MACE-MPA-0 (machine-learned potential) gives Y2AuZn [Pm] (remark: doubtful) a unit cell volume of 96.31 Å³ and a number of formula units Z of 1.